Compound, Space group, System, Theory, Remark, Result
rhombohedral Ca3O6Se, "R-3, no. 148", -, HSE06 hybrid DFT, -, calculated least direct gap 4.50 eV; calculated band gap with spin-orbit coupling 4.23 eV
lead(111) in contact with cobalt monosilicide (001), -, -, r²SCAN+rVV10, -, work of separation 1.62 J/m²; work of adhesion (at most twice the metal's surface energy) 0.93 J/m²; contact angle 0 degrees; spacing 2.20 Å
YRh2Ge, P63/mmc, -, r2SCAN meta-GGA, -, states at the Fermi level 0.31 per eV per atom
orthorhombic LaMg4Pd2, "Cmmm, no. 65", -, r2SCAN meta-GGA, -, plasma frequency 5.16 eV; rms Fermi velocity 6.61 ×10⁵ m/s; resistivity times mean free path 12.9 ×10⁻¹⁶ Ω m²; lowest plasma frequency 4.42 eV; highest plasma frequency 5.54 eV; resistivity times mean free path along best axis 11.4 ×10⁻¹⁶ Ω m²
tetragonal LaNaO6Ti2, "P4/mmm, no. 123", -2% biaxial strain in the (100) plane, DFT (PBEsol), doubtful, hole mass (harmonic mean over directions) 1.199 m_e
orthorhombic AgBaGdSe3, "Cmcm, no. 63", -, r²SCAN+rVV10, -, mean electron mass 0.79 m_e
D0a AlCu3, -, at 300 K, r2SCAN meta-GGA, "metallic, and in good metals electrons carry most of the heat; the lattice part leaves out scattering by electrons, so may be too high", electronic thermal conductivity by Wiedemann Franz at 300 K 170 W/(m K); lattice thermal conductivity (a) 7.1 W/(m K); lattice thermal conductivity (b) 7.4 W/(m K); lattice thermal conductivity (c) 6.4 W/(m K)
CsBe2VF8, R-3, -, r²SCAN+U, -, energy above hull 5 meV/atom; density 3.29 g/cm³
rhombohedral K7NbO24S6, "R-3, no. 148", -, r2SCAN meta-GGA, -, highest phonon frequency 1265 cm-1; highest longitudinal phonon frequency at gamma 1264 cm-1
Fm-3m RbCl(100) on P-421m BaS3(001), -, -, r²SCAN+rVV10, -, work of separation 0.157 J/m²; shortest distance across 3.45 Å; interface dipole -0.437 eV
orthorhombic AuMn2Pd6, "Fmmm, no. 69", -, r²SCAN+SOC, -, magnetic anisotropy constant 0.50 MJ/m³; magnetic anisotropy energy 0.21 meV per magnetic atom
monoclinic PuRb3S6Tm2, "C2/m, no. 12", -, r²SCAN+rVV10, -, mean electron mass 16.00 m_e
Sc4Sb2AsS, P2/m, -, r2SCAN meta-GGA, -, absorption of a small sphere in water (400 to 700 nm) 13 μm²/μm³; absorption of a small sphere in water (700 to 1350 nm) 7.1 μm²/μm³
monolayer hafnium disulfide stacked on monolayer germanium selenide, -, -, r²SCAN+rVV10, "unreliable, as it has next to no gap", binding energy 17.39 meV/Å²; spacing 3.231 Å; interface dipole 0.228 eV
Mg2HgZnTe4, Pmm2, -, N12, -, lowest optical phonon at the zone centre (negative if imaginary) 28.79 cm⁻¹
tetragonal In2La5Sb, "I4/mcm, no. 140", -, r2SCAN meta-GGA, -, magnetisation 0.019 T; spin polarisation at Fermi level 11 %